Computed values

NbNiS2 (P21/c) by r2SCAN+rVV10 → states at the Fermi level 0.16 per eV per atom
Sr3PtIn3 (C2/m) by r2SCAN → states at the Fermi level 0.58 per eV per atom
Ba3Ag2Sn9 (Immm) by r2SCAN → states at the Fermi level 0.24 per eV per atom
Sc2WC2 (C2/c) by r2SCAN → states at the Fermi level 0.39 per eV per atom
LiCo5Se8 (F-43m) by r2SCAN → states at the Fermi level 0.31 per eV per atom
CaNi3Al2 (P6/mmm) by r2SCAN → states at the Fermi level 0.29 per eV per atom
SrCa3Pd (Pmn21) by r2SCAN+rVV10 → states at the Fermi level 0.64 per eV per atom
Na3Sc2PaS6 (C2/m) by r2SCAN → states at the Fermi level 0.43 per eV per atom
Ni15CuAl4 (P4/mmm) by r2SCAN → states at the Fermi level 0.61 per eV per atom
HfIrPt2 (P4/mmm) by r2SCAN → states at the Fermi level 0.64 per eV per atom
La2Pt4GaSn3 (P-4m2) by r2SCAN → states at the Fermi level 0.50 per eV per atom
Y2FeIr3P4 (P-4m2) by r2SCAN → states at the Fermi level 0.47 per eV per atom
Mg4Ni3Rh (R-3m) by r2SCAN → states at the Fermi level 0.18 per eV per atom
La3Pd4Sn7 (C2/m) by r2SCAN → states at the Fermi level 0.49 per eV per atom
ErAu4 (I4/m) by r2SCAN → states at the Fermi level 0.28 per eV per atom
Ti6NiSb2 (P-62m) by r2SCAN → states at the Fermi level 0.65 per eV per atom
ordered CuGe0.5Si0.5As2 (I-4) by r2SCAN → states at the Fermi level 0.52 per eV per atom
Pd6P (P21/c) by r2SCAN → states at the Fermi level 0.46 per eV per atom
U4Re7Si6 (Im-3m) by r2SCAN → states at the Fermi level 0.51 per eV per atom
Mg2Rh (Pnma) by r2SCAN → states at the Fermi level 0.39 per eV per atom
YbMn6Ge6 (Amm2) by r2SCAN → states at the Fermi level 0.40 per eV per atom
Hf6ZnIn5 (Cmmm) by r2SCAN → states at the Fermi level 0.60 per eV per atom
La2AuZn2 (C2/m) by r2SCAN → states at the Fermi level 0.70 per eV per atom
BaHg4 (I4/mmm) by r2SCAN → states at the Fermi level 0.41 per eV per atom